{"compound": "YCu2O4", "space_group": "I41/a", "method": "r2SCAN+rVV10", "formation energy from the elements [eV atom⁻¹]": -1.97}
{"compound": "calcium dichloride (CaCl2)", "space_group": "Fm-3m, cubic", "method": "PBEsol", "formation energy from the elements [eV atom⁻¹]": -2.42, "lab value": "CaCl2 (hydrophilite, Pnnm): formation enthalpy = -795.8 kJ/mol (298.15 K)"}
{"compound": "TlS", "space_group": "Fm-3m", "method": "PBE", "formation energy from the elements [eV atom⁻¹]": -0.18, "lab value": "TlS (I4/mcm): formation enthalpy = -52.72 kJ/mol, or -0.2732 eV/atom (298 K)"}
{"compound": "titanyl fluoride (TiOF2)", "space_group": "P3121, trigonal", "method": "r2SCAN", "formation energy from the elements [eV atom⁻¹]": -3.56}
{"compound": "Mg2 Nb1 O6 Sc1", "space_group": "R3, rhombohedral", "method": "r2SCAN+rVV10", "formation energy from the elements [eV atom⁻¹]": -3.24}
{"compound": "Pr5Fe2B6", "space_group": "R-3m", "method": "PBE", "formation energy from the elements [eV atom⁻¹]": -0.35}
{"compound": "RuP2O7", "space_group": "P21", "method": "r2SCAN+rVV10", "formation energy from the elements [eV atom⁻¹]": -1.95}
{"compound": "CrB-type LaGa", "method": "r2SCAN", "formation energy from the elements [eV atom⁻¹]": -0.69}
{"compound": "ZrTa2B6", "space_group": "R-3m", "method": "PBE", "formation energy from the elements [eV atom⁻¹]": -0.79}
{"compound": "Ge1 Mg1 O2", "space_group": "R-3m, rhombohedral", "method": "SevenNet-0 (machine-learned potential)", "formation energy from the elements [eV atom⁻¹]": -1.57}
{"compound": "C1 Mo1 N2 Nb2", "space_group": "P3m1, trigonal", "method": "PET-MAD-S 1.6 (machine-learned potential)", "formation energy from the elements [eV atom⁻¹]": -0.90}
{"compound": "Co2 Fe1 Mn1", "space_group": "Immm, orthorhombic", "method": "LDA", "remark": "doubtful: it includes the strain energy of another functional's geometry", "formation energy from the elements [eV atom⁻¹]": 0.21}
{"compound": "Al1 In2 N3", "space_group": "P-3m1, trigonal", "method": "PET-OMAD-S (machine-learned potential)", "formation energy from the elements [eV atom⁻¹]": -0.24}
{"compound": "CdHfF6", "space_group": "Fm-3m", "method": "r2SCAN+U", "formation energy from the elements [eV atom⁻¹]": -3.48}
{"compound": "Ir1 La1 Sb1", "space_group": "Pnma, orthorhombic", "method": "r2SCAN", "formation energy from the elements [eV atom⁻¹]": -0.99}
{"compound": "Pt5CdP", "space_group": "P4/mmm", "method": "r2SCAN", "formation energy from the elements [eV atom⁻¹]": -0.41}
{"compound": "Ca1 O2 Zn1", "space_group": "I41/amd, tetragonal", "method": "SevenNet-0 (machine-learned potential)", "formation energy from the elements [eV atom⁻¹]": -2.15}
{"compound": "Ba2Sr3Mn5O15", "space_group": "P4/mmm", "method": "r2SCAN+U", "formation energy from the elements [eV atom⁻¹]": -2.46}
{"compound": "Cu1 Pt1", "space_group": "P63/mmc, hexagonal", "method": "r2SCAN", "formation energy from the elements [eV atom⁻¹]": -0.17}
{"compound": "Na1 P1 Zn1", "space_group": "P63/mmc, hexagonal", "method": "r2SCAN", "formation energy from the elements [eV atom⁻¹]": -0.55}
{"compound": "Ca2 Mo1 O6 Pb1", "space_group": "Pc, monoclinic", "method": "r2SCAN", "formation energy from the elements [eV atom⁻¹]": -2.50}
{"compound": "alpha-hafnium nitride bromide", "method": "r2SCAN+D4", "formation energy from the elements [eV atom⁻¹]": -1.94}
{"compound": "Pb1 Rb1", "space_group": "I41/acd, tetragonal", "system": "spin-paired calculation", "method": "r2SCAN+rVV10", "formation energy from the elements [eV atom⁻¹]": -0.35}
{"compound": "Al1 Be1 La1 Si2", "space_group": "P3m1, trigonal", "method": "r2SCAN", "formation energy from the elements [eV atom⁻¹]": -0.32}
{"compound": "L10 PtNi", "space_group": "P4/mmm, tetragonal", "method": "PBEsol", "formation energy from the elements [eV atom⁻¹]": -0.08, "lab value": "Pt0.5Ni0.5 (alloy, Fm-3m): formation enthalpy = -9.264 kJ/mol (298 K, solid solution, from solid Pt and Ni)"}
{"compound": "CuPt-ordered InGaAs2", "method": "HSE06", "formation energy from the elements [eV atom⁻¹]": -0.37}
{"compound": "Cd1 Si1 Sr1", "space_group": "P-6m2, hexagonal", "method": "PBE+D3(BJ)", "formation energy from the elements [eV atom⁻¹]": -0.33}
{"compound": "BaAg2SnSe4", "space_group": "I222", "method": "PBE", "formation energy from the elements [eV atom⁻¹]": -0.74}
{"compound": "hexagonal cobaltous sulfide", "method": "r2SCAN", "formation energy from the elements [eV atom⁻¹]": -0.37, "lab value": "formation enthalpy = -80.8 kJ/mol (298 K)"}
{"compound": "BaAgF5", "space_group": "I-4m2", "method": "r2SCAN+rVV10", "formation energy from the elements [eV atom⁻¹]": -2.37}
{"compound": "Ba2 Hf1 O6 Si1", "space_group": "Fm-3m, cubic", "method": "PBE0", "formation energy from the elements [eV atom⁻¹]": -3.12}
{"compound": "PbGeO3", "space_group": "P4mm", "method": "HSE06", "formation energy from the elements [eV atom⁻¹]": -1.35}